| Compound | Symmetry | Functional | Formation energy [eV per atom] | experimental value |
|---|---|---|---|---|
| beta-triuranium octoxide | - | r²SCAN+rVV10 | -3.44 | U3O8 (alpha): formation enthalpy -3574.8 kJ/mol, or -3.3682 eV/atom (298 K) |
| AgCuC2 | C2/m | r²SCAN | 1.84 | - |
| BaV3O8 | P21/m | HSE06 | -2.69 | - |
| rock-salt PaAs | - | r²SCAN | -1.20 | - |
| triclinic Al3 Fe3 Si2 | P1 | r²SCAN | -0.25 | - |
| Zn4GaSn | F-43m | r²SCAN | 0.17 | - |
| monoclinic Ca3 N6 Nd2 Pu1 | C2/m | r²SCAN | -1.35 | - |
| tetragonal Ca1 Li1 P1 | P4/nmm | r²SCAN | -1.19 | - |